SCAN predicts that hcp indium metal (P63/mmc) has a unit cell volume (2 atoms) of 52.87 Å³. HSE06 predicts that monoclinic Ge2Mg2Se3Te (Cm) has a unit cell volume of 371.5 Å³ and a number of formula units Z of 2. PBEsol gives MnP-type CrP (Pnma) a unit cell volume of 94.31 Å³ and a number of formula units Z of 4. r2SCAN gives Fe2HfAl (Fm-3m) a unit cell volume (16 atoms) of 230.1 Å³. r²SCAN+rVV10 gives Cs3AuI2 (P4/mmm) a unit cell volume (6 atoms) of 262.3 Å³. r²SCAN+rVV10 gives Ca2Cu (Pnma) a unit cell volume of 361.2 Å³, a number of formula units Z of 4 and a volume per atom of 30.10 Å³. MEAM (force field) predicts that rhombohedral CoNi4 (R-3m) has a unit cell volume (hexagonal axes, Z = 3) of 164.2 Å³ and a volume per atom of 10.95 Å³. HSE06 gives monoclinic Na2WTcO6 (C2/m) a unit cell volume (20 atoms) of 225.2 Å³. SevenNet-l3i5 (machine-learned potential) gives monoclinic Pb2BeSnTe4 (P2/m) a unit cell volume (8 atoms) of 247.5 Å³. r2SCAN gives MgHgZn2S4 (I-4) a unit cell volume of 348.3 Å³ and a number of formula units Z of 2. PBEsol predicts that CaMn2P2 (P-3m1) has a unit cell volume of 80.62 Å³, a number of atoms in the cell of 5 and a volume per atom of 16.12 Å³. r²SCAN+rVV10 gives hexagonal RaAuBi (P63/mmc) a unit cell volume of 204.9 Å³, a number of atoms in the cell of 6 and a volume per atom of 34.15 Å³. CHGNet 0.3.0+D3(BJ) (machine-learned potential) predicts that Ca2NiPtO6 (P-3m1) has a unit cell volume (Z = 1) of 119.3 Å³ and a volume per atom of 11.93 Å³. MACE-MPA-0 (machine-learned potential) predicts that trigonal Al2GaN3 (P3m1) has a unit cell volume (Z = 2) of 132.3 Å³. MEAM (force field) gives face-centered cubic copper a unit cell volume (4 atoms) of 47.18 Å³. PBE+U predicts that monoclinic Na2Ti3CrO9 (C2/m) has a unit cell volume of 757.8 Å³ and a number of atoms in the cell of 60. r2SCAN gives orthorhombic Zn2In2NbN5 (Pna21) a unit cell volume of 549.6 Å³ and a number of formula units Z of 4. r2SCAN gives BaNiSnSb (Cmcm) a unit cell volume of 421.6 Å³ and a number of atoms in the cell of 16. r2SCAN gives Pt2Si (Fm-3m) a unit cell volume (12 atoms) of 184.8 Å³. r²SCAN+rVV10 predicts that CrB-type strontium monogermanide has a unit cell volume (Z = 4) of 227.1 Å³. MACE-MPA-0 (machine-learned potential) gives orthorhombic TiV3Rh2Pt2 (Fmmm) a unit cell volume (Z = 4) of 458.3 Å³. SevenNet-0 (machine-learned potential) gives orthorhombic Fe2Pt3PdNi2 (Pmm2) a unit cell volume (Z = 1) of 108.6 Å³. AM05 gives rhombohedral In2Al2PSb3 (R3m) a unit cell volume (hexagonal axes) of 719.7 Å³, a number of formula units Z of 3 and a volume per atom of 29.99 Å³. r²SCAN+rVV10 predicts that monoclinic SnTaSe4 (C2/c) has a unit cell volume of 638.9 Å³, a number of atoms in the cell of 24 and a volume per atom of 26.62 Å³. HSE06 gives rhombohedral BeZn4S5 (R3m) a unit cell volume (hexagonal axes) of 564.8 Å³, a number of atoms in the cell of 30 and a volume per atom of 18.83 Å³. r2SCAN gives trigonal Zr5MoN6 (P-3m1) a unit cell volume of 140.6 Å³ and a number of atoms in the cell of 12. r2SCAN predicts that rock-salt strontium monosulfide (Fm-3m) has a unit cell volume of 221.1 Å³ and a number of formula units Z of 4. CHGNet 0.3.0 (machine-learned potential) predicts that Fe3TlTe3 (P63/m) has a unit cell volume of 335.0 Å³ and a number of atoms in the cell of 14. PBEsol predicts that hexagonal ruthenium monosilicide (RuSi) (P63/mmc) has a unit cell volume (4 atoms) of 55.71 Å³ and a volume per atom of 13.93 Å³. GFN1-xTB (tight binding) gives B20 CoSi (P213) a unit cell volume of 91.89 Å³, a number of atoms in the cell of 8 and a volume per atom of 11.49 Å³. PBE predicts that monoclinic Lu2Cr12As7 (Pm) has a unit cell volume (21 atoms) of 314.2 Å³ and a volume per atom of 14.96 Å³. r²SCAN+rVV10 predicts that rhombohedral MgNi3F8 (R-3m) has a unit cell volume (hexagonal axes, 36 atoms) of 396.7 Å³.